Calculated properties

PBE0 gives K2NiF4-type Sr2TiO4 (remark: of the electrons alone, at long wavelengths) an index of refraction of 2.04 and a birefringence Δn of 0.0266.

HSEsol, of the electrons alone, at long wavelengths predicts that BiZrNbO6 in No. 33 has an index of refraction of 2.296 and a birefringence Δn of 0.078.